Simulation summary

Compound & Space group & Theory & Result \\
\hline
Zr4TaIn3 & I4/mmm & r2SCAN & ε2^inter(0.5 eV) 42; ε2^inter(0.75 eV) 44; ε2^inter(1 eV) 32; ε2^inter(1.25 eV) 34; ε2^inter(1.5 eV) 35; ε2^inter(2 eV) 29 \\
Cu3Ga & Pm-3m & r2SCAN & ε2^inter(3 eV) 6.3; ε2^inter(5 eV) 6.7 \\
Sr2ZnGe3 & Fmmm & r2SCAN & ε2^inter(3 eV) 13; ε2^inter(5 eV) 7.6 \\
Ag2InGa2 & P6_3/mmc & r2SCAN & ε2^inter(0.5 eV) 68; ε2^inter(0.75 eV) 33; ε2^inter(1 eV) 31; ε2^inter(1.25 eV) 40; ε2^inter(1.5 eV) 45; ε2^inter(2 eV) 30 \\
Hf3Mo2Pt & P-3m1 & r2SCAN & ε2^inter(3 eV) 15; ε2^inter(5 eV) 11 \\
ScAu2Zn3 & P6/mmm & r2SCAN & ε2^inter(3 eV) 15; ε2^inter(5 eV) 7.6 \\
Ac4Mg3Cd & P4/mmm & r2SCAN & ε2^inter(3 eV) 9.7; ε2^inter(5 eV) 3.1 \\
TaNb2W & P4/mmm & r2SCAN & ε2^inter(3 eV) 20; ε2^inter(5 eV) 21 \\
PtZn5 & C2/m & r2SCAN & ε2^inter(3 eV) 11; ε2^inter(5 eV) 8.2 \\
CaPtAuIn2 & P4/nmm & r2SCAN & ε2^inter(3 eV) 5.2; ε2^inter(5 eV) 5.2 \\
W5As4 & I4/m & r2SCAN & ε2^inter(0.5 eV) 32; ε2^inter(0.75 eV) 28; ε2^inter(1 eV) 26; ε2^inter(1.25 eV) 22; ε2^inter(1.5 eV) 24; ε2^inter(2 eV) 23 \\
Sm2MnGa6 & Fm-3m & r2SCAN & ε2^inter(3 eV) 20; ε2^inter(5 eV) 9.9 \\